- LiGe2N3 [Cmc21]: DFT (PBEsol) magnetic moment 0.00 μB per atom
- KGeF3 [Pnma]: DFT (r2SCAN) magnetic moment 0.00 μB per atom
- EuAgP (europium silver phosphide) [P63/mmc, #194]: DFT (PBE) density 7.23 g/cm³, energy above competing phases 11 meV/atom, cohesive energy 3.44 eV/atom, states at Fermi level 0.29 per eV per atom
- CuInF6 (copper indium fluoride) [P42nm, #102]: hybrid DFT (HSE06) magnetic moment 0.00 μB per atom
- LuOCl (lutetium oxychloride) [R-3m, #166]: r²SCAN+D4 calculated least direct gap 5.40 eV
- stishovite (silica), P = 8 GPa: DFT (LDA) hole mass (harmonic mean over directions) 1.177 m_e
- NaCu2S2 (sodium copper sulfide) [R-3m, #166]: r²SCAN+rVV10 magnetic moment 0.02 μB per atom
- LuCd2InS4 (lutetium cadmium indium sulfide) [P-3m1, #164]: hybrid DFT (HSE06) magnetic moment 0.00 μB per atom
- TaWMoP3 (tantalum tungsten molybdenum phosphide) [P3m1, #156]: DFT (PBEsol) formation energy -0.75 eV per atom
- TaMoCN [P3m1]: DFT (PBEsol) (remark: doubtful) Drude plasma energy (mean over directions) 3.506 eV, Drude plasma energy (in the basal plane) 3.587 eV
- Pd2Fe2CoPtNi2 [Pmmm, #47], periodic 1/1 multilayer: MACE-MPA-0 (machine-learned potential) formation energy -0.08 eV per atom
- ScNi2Si2 (scandium nickel silicide) [I4/mmm, #139]: phonons alone in PBEsol, at 300 K mean free path of electrons at 300 K 6.7 nm
- CrGeO4 [Pmn21, #31]: r²SCAN+U (remark: the magnetic order is undecided) largest atomic moment 1.93 μB, magnetisation 0.41 T, size of the spin polarisation at Fermi level 100 %, lead of parallel spins over the best other order 0.0 meV per magnetic atom
- Rb6TeSe2 [Immm, #71]: DFT (PBEsol) shear modulus (Hill average) 6.46 GPa, Young's modulus (Hill average) 16.87 GPa, highest zone-centre vibration of the computed cell 100.2 cm⁻¹, energy of mixing from Rb2Se and Rb2Te in the Fm-3m structure 5.199 meV/atom, Poisson's ratio (Hill average) 0.305, longitudinal speed of sound in a polycrystal 2.640 km/s
- Al3P2As [I-4m2, #119]: PET-OMat-S (machine-learned potential) formation energy -0.57 eV per atom
- WS2 (tungsten disulfide), two-dimensional crystal, 180°-twisted bilayer with S in the hollow position: DFT (LDA) electron affinity 4.09 eV